First-principles data

compound & space group & theory & result \\
\hline
C$_{11}$H$_{18}$EuI$_{2}$N$_{4}$O$_{3}$ & P$\bar{1}$ & r²SCAN+rVV10 & unit cell volume (78 atoms) 883.7 Å³ \\
Zn2MoO4(SeO3) & P21 & DFT (r2SCAN) & unit cell volume (22 atoms) 306.5 Å³ \\
Zn7CoTa16N32 & P1 & DFT (r2SCAN) & cell volume (Z = 1) 669.2 Å³ \\
GdAlO$_{3}$ & Pm$\bar{3}$m & MACE-MPA-0 (machine-learned potential) & unit cell volume 52.04 Å³; number of atoms in the cell 5 \\
Fe$_{2}$TiO$_{5}$ & Cmc2$_{1}$ & r²SCAN+U & volume of the conventional unit cell (32 atoms) 521.3 Å³ \\
Li4Pt3Bi3 & Imm2 & DFT (r2SCAN) & unit cell volume (20 atoms) 388.4 Å³ \\
MgCdGeSiO$_{6}$ & R3 & DFT (r2SCAN) & unit-cell volume (hexagonal axes) 301.7 Å³; number of formula units Z 3 \\
LaGaO$_{3}$ & I4/mcm & DFT (r2SCAN) & volume of the conventional unit cell (Z = 4) 235.0 Å³ \\
Bi$_{2}$I & Cmcm & r²SCAN+rVV10 & volume of the unit cell 464.8 Å³; number of atoms in the cell 12 \\
ordered Sn$_{0.25}$Si$_{0.75}$C & P$\bar{4}$3m & DFT (PBE) & unit-cell volume (8 atoms) 94.24 Å³ \\
NiTlTe & C2/m & HISS & unit-cell volume 302.9 Å³; number of atoms in the cell 12 \\
Mn$_{2}$PtGe & P4/mmm & PET-OMat-S (machine-learned potential) & cell volume V (Z = 1) 55.48 Å³ \\
ReGaSi & P4/mmm & DFT (r2SCAN) & volume of the unit cell (Z = 2) 81.66 Å³ \\
SrLi2S2 & I41/amd & DFT (PBEsol) & volume of the conventional unit cell 438.8 Å³; number of atoms in the cell 20; volume per atom 21.94 Å³ \\
Y2GeO5 & C2/c & hybrid DFT (HSE06) & unit cell volume (Z = 8) 910.1 Å³ \\
VNiP8 & P-31c & DFT (r2SCAN) & unit-cell volume (20 atoms) 293.6 Å³ \\